Computed values

We ran r2SCAN+U on monoclinic Ce$_{2}$RbCl$_{6}$ (C2/c, No. 15) and found that its effective density of valence states at 300 K is 1.1e+21 per cm³ and its distance to the next valence band of its spin is 0.00 eV.
When monoclinic Cu$_{5}$SnO$_{10}$B$_{2}$ (P2$_{1}$/c, No. 14) is calculated with r²SCAN, the effective density of valence states at 300 K is 1.7e+20 per cm³, the distance to the next valence band of its spin is 0.00 eV and the distance to the valence top of the other spin is 0.03 eV.
When cubic Fe$_{4}$PaP$_{12}$ (Im-3, No. 204) is calculated with r²SCAN, the effective density of valence states at 300 K is 5.3e+19 per cm³, the distance to the next valence band of its spin is 1.01 eV and the distance to the valence top of the other spin is 0.73 eV.
When orthorhombic VAlO$_{3}$ (Pnma, No. 62) is calculated with r2SCAN+U, the effective density of valence states at 300 K is 2.9e+20 per cm³, the distance to the next valence band of its spin is 0.00 eV and the distance to the valence top of the other spin is 1.62 eV.
When triclinic C$_{7}$H$_{7}$CeN$_{2}$O$_{8}$ (P-1, No. 2) is calculated with r2SCAN+rVV10, the effective density of valence states at 300 K is 1.6e+21 per cm³, the distance to the next valence band of its spin is 0.02 eV and the distance to the valence top of the other spin is 2.86 eV.
We ran r2SCAN+U on Ba5Cr3O12F (P63) and found that its effective density of valence states at 300 K is 1.1e+21 per cm³, its distance to the next valence band of its spin is 0.00 eV and its distance to the valence top of the other spin is 2.42 eV.
When triclinic Fe$_{11}$MgO$_{18}$ (P1, No. 1) is calculated with r2SCAN+U, the effective density of valence states at 300 K is 2.1e+20 per cm³, the distance to the next valence band of its spin is 0.00 eV and the distance to the valence top of the other spin is 0.13 eV.
We ran r²SCAN on tetragonal NpPmO$_{4}$ (P4/mbm, No. 127) and found that its effective density of valence states at 300 K is 2.1e+20 per cm³, its distance to the next valence band of its spin is 0.00 eV and its distance to the valence top of the other spin is 1.64 eV.
We ran r2SCAN+U+rVV10 on cubic PdMnCs$_{2}$Br$_{6}$ (Fm-3m, No. 225) and found that its effective density of valence states at 300 K is 3e+20 per cm³, its distance to the next valence band of its spin is 0.00 eV and its distance to the valence top of the other spin is 0.33 eV.
When monoclinic MoLi$_{2}$OF$_{5}$ (Cm, No. 8) is calculated with r2SCAN+U, the effective density of valence states at 300 K is 7.5e+20 per cm³, the distance to the next valence band of its spin is 2.11 eV and the distance to the valence top of the other spin is 2.27 eV.
We ran r2SCAN+rVV10 on monoclinic ZrNp$_{2}$Tl$_{2}$Se$_{6}$ (C2/m, No. 12) and found that its effective density of valence states at 300 K is 3e+19 per cm³, its distance to the next valence band of its spin is 0.02 eV and its distance to the valence top of the other spin is 0.95 eV.